First-principles data

According to r2SCAN, Hf2ZrCu intermetallic (P4/mmm, tetragonal) has an optical absorption per unit volume of a small spherical particle in water between 400 and 700 nm of 16 μm²/μm³ and an optical absorption per unit volume of a small spherical particle in water between 700 and 1350 nm of 4.3 μm²/μm³. At the r2SCAN level, HfNb2Al intermetallic (P4/mmm, tetragonal) shows a calculated electronic band gap of 0.00 eV. At the r²SCAN+SOC level, Ti2CrPd intermetallic (P4/mmm, tetragonal) shows a m_orb(Ti) for M ∥ c of 0.000 μ_B, a m_orb(Cr) for M ∥ c of -0.006 μ_B and an orbital magnetic moment of titanium with spins along the a axis of -0.003 μ_B. According to r2SCAN, a (111) slab of Cu3In2GaSe6 (copper indium gallium selenide) (C2, monoclinic) has a surface energy σ of 0.44 J m-2. According to HSE06, CaPdP2O7 (Imma, orthorhombic) has an ε∞ of 3.11, a refractive index of 1.76, a Δn of 0.062, a reflectance R (hν < Eg) of 0.076 and an αe of 13.6 Å³ per formula unit. At the r2SCAN level, ordered BaGa1.5Al2.5 (Ibam, orthorhombic) shows a Vzz at the Ba nucleus of 3.68 ×10²¹ V/m², a quadrupole asymmetry parameter for barium of 0.09, a Ba quadrupolar coupling constant CQ (absolute value) of 21.0 MHz and a highest NQR transition frequency for Ba of 10.5 MHz. At the SevenNet-l3i5 (machine-learned potential) level, SrScNi2Ga2 intermetallic (P-3m1, trigonal) shows an elastic modulus C44 of 15.02 GPa, a ν (Hill average) of 0.369, an aggregate compressional wave velocity VP of 4.041 km s⁻¹, a polycrystalline transverse sound velocity of 1.840 km s⁻¹ and a Debye characteristic temperature from elastic data of 229.7 K. At the r2SCAN level, RbBa2Os3O12 (rubidium barium osmium oxide) (R-3m, rhombohedral) shows a Vzz at the Rb nucleus of -0.72 ×10²¹ V/m², a quadrupole asymmetry parameter for rubidium of 0.00, a Rb quadrupolar coupling constant CQ (absolute value) of 2.33 MHz, a highest NQR transition frequency for Rb of 1.16 MHz, a Vzz at the Ba nucleus of -6.79 ×10²¹ V/m² and a quadrupole asymmetry parameter for barium of 0.00. According to r2SCAN, V2CS (R-3m, rhombohedral) has an atomic volume of 11.6 A^3/atom. At the r²SCAN+SOC level, RhAsS (Pca21, orthorhombic) (remark: The undoped crystal's own electrons and holes change the coefficient by 10 μV/K or more up to 10¹⁸ per cm³ at 900 K, and the second set's often at heavier doping and lower temperature too. Those values hang on the gap, and on giving electrons and holes the same relaxation time. r2SCAN usually makes a gap too narrow. HSE06 gives these bands a gap of 1.83 eV) shows a σ/τ at zero doping and T = 900 K of 0.0056 ×10¹⁸ per Ω m s. According to r2SCAN, ordered Zr2Co2Al0.5Ga0.5 (C2/m, monoclinic) has a cell length a of 8.541 angstrom, a b lattice parameter of 5.222 angstrom, a unit cell dimension c of 7.995 angstrom, a ρ of 7.352 g/cm³, an average nearest-neighbor distance of 2.510 angstrom and a β (conventional cell) of 117.9 °. At the r²SCAN+rVV10 with HSE06 band edges level, the point defect Vac(Mg) in LaMg3Bi3 intermetallic (R-3, rhombohedral) (Δμ at the growth limit of lowest defect ΔHf) shows an E_f(q = 0, EF = E_VBM) of 1.91 eV, an E_f(q = -1, EF = E_VBM) of 1.93 eV and an E_f(q = -2, EF = E_VBM) of 1.97 eV. According to r2SCAN, Cu2PS4 (I-4, tetragonal) has a ρ of 3.67 g/cm³, an E_hull (compound itself excluded from the hull) of 16 meV atom⁻¹, a cohesive energy of 3.59 eV/atom and a total DOS at the Fermi energy of 0.63 per eV per atom. According to r2SCAN, Mn2Au intermetallic (I4/mmm, tetragonal) has a frequency-pressure slope of the highest phonon mode of 3.1 cm-1/GPa, a mode Grüneisen parameter γ(ω_max) of 1.56, a minimum mode Grüneisen parameter for frequencies at or above 50 cm-1 of 1.56 and a K of 111 GPa. At the r²SCAN+DMFT at 600 K with a fixed double counting level, Co2HfGe (cobalt hafnium germanide) (Fm-3m, cubic) (double counting: fixed, kelvin: 600) shows a DMFT magnetic-ion character of the band-edge states (lesser of the two edge values, 0 if there is no gap or a broad band defines it) of 0.00 %. According to r2SCAN, ScRu2B3 (scandium ruthenium boride) (Cmcm, orthorhombic) has a G-modulus of 156 GPa, an E of 390 GPa, a negative ratio of transverse to axial strain of 0.25, a ρ of 7.35 g/cm³, a bulk modulus (K) of 257 GPa and a universal anisotropy index (5G_V/GR + KV/KR − 6) of 0.05. According to r2SCAN, ZrTa2C3 (zirconium tantalum carbide) (C2/m, monoclinic) has an enthalpy of formation of -0.83 eV/atom. At the r2SCAN level, Rb2P2SO5 (Imm2, orthorhombic) shows an enthalpy of formation of -2.03 eV/atom. At the r²SCAN+rVV10 level, In2HfF6 (indium hafnium fluoride) (P-3m1, trigonal) (remark: elastically unstable) shows a ρ of 5.57 g/cm³. According to r2SCAN, Eu3TcO6 (europium technetium oxide) (R-3, rhombohedral) has a ħω_p of 0.32 eV, a Fermi-surface rms average of vF of 0.22 ×10⁵ m/s, a product of electrical resistivity ρ and carrier mean free path λ of 118 ×10⁻¹⁶ Ω m², a lowest free-carrier plasma energy of 0.32 eV, a largest principal plasma frequency of 0.33 eV and a product of resistivity and electron mean free path along the most favourable axis of 116 ×10⁻¹⁶ Ω m². At the r2SCAN level, La2Mg5Ag5 intermetallic (Pmmm, orthorhombic) shows an imaginary dielectric function ε2 (interband only) at 3 eV of 6.8 and an imaginary dielectric function ε2 (interband only) at 5 eV of 4.6. According to LDA, CaSbTe2F (P4/nmm, tetragonal) (remark: doubtful: it includes the strain energy of another functional's geometry) has an enthalpy of formation of -1.55 eV/atom. According to r²SCAN+rVV10, amorphous Al61P17B14Si8 oxide (remark: a learned potential made the glass) has a minimum thermal conductivity κ_min at 300 K from the Cahill model of 1.3 W/m-K, a Cahill–Pohl κ_min in the high-temperature limit of 1.7 W/m-K, a longitudinal sound velocity of 7.14 km s⁻¹ and a shear-wave velocity VS of 4.05 km s⁻¹. According to r²SCAN+rVV10, HgAl2Br8 (mercury aluminum bromide) (C2/m, monoclinic) has an energy separation between the two highest valence bands of 0.07 eV. According to r2SCAN, a (011) slab of Mn3Fe intermetallic (Pmmm, orthorhombic) has a surface energy σ of 2.17 J m-2. At the r2SCAN level, a La6RhGe2S14(010) slab (P1, triclinic) (outermost layer S, subsurface S and La) shows a surface energy γ̄ (mean of top and bottom surfaces) of 0.68 J m-2, an E_CBM − ESS (lowest unoccupied surface state) of 0.13 eV and a half the trace of the mean surface stress tensor (tensile positive) of 0.8 N/m. As measured, GeTe (amorphous) has an optical gap of 0.52 eV (298 K, photon energy where absorption coefficient is 100 cm-1). At the LDA level, cubic germanium telluride shows a calculated electronic band gap of 0.16 eV. At the r2SCAN level, Co2ZrGa intermetallic (P63/mmc, hexagonal) shows a n(Co 3d) per atom summed over filled states of 7.8, a centroid of the occupied Co 3d PDOS (EF = 0) of -2.15 eV, a n(Zr 4d) per atom summed over filled states of 3.1, a centroid of the occupied Zr 4d PDOS (EF = 0) of -2.25 eV, a n(Ga 4s) per atom summed over filled states of 1.2 and a centroid of the occupied Ga 4s PDOS (EF = 0) of -7.02 eV. At the r²SCAN+SOC level, MgCrPd6 intermetallic (P4/mmm, tetragonal) shows a magnetocrystalline anisotropy constant of -0.22 MJ/m³ and a magnetocrystalline anisotropy energy of -0.16 meV per magnetic atom. According to HSE06, samarium tritelluride (Cmcm, orthorhombic) (remark: 4f levels left out) has a calculated electronic band gap of 0.00 eV. At the r²SCAN+rVV10 level, tungsten hexafluoride (Pnma, orthorhombic) shows a calculated Eg^dir of 5.56 eV and a calculated band gap with SOC of 5.44 eV. According to r²SCAN+rVV10, C2H9Ag2N2S3Sb (Pc, monoclinic) has an elastic stiffness constant C11 of 37.2 GPa, an elastic stiffness constant C12 of 22.4 GPa, an elastic stiffness constant C13 of 17.3 GPa, an elastic stiffness constant C22 of 53.3 GPa, an elastic stiffness constant C23 of 17.2 GPa and an elastic stiffness constant C33 of 39.9 GPa.